DD-PBE0 gives Ag3TlZrS4 [P-43m] (under biaxial strain of +1% in the (001) plane) a calculated Eg^dir of 3.641 eV.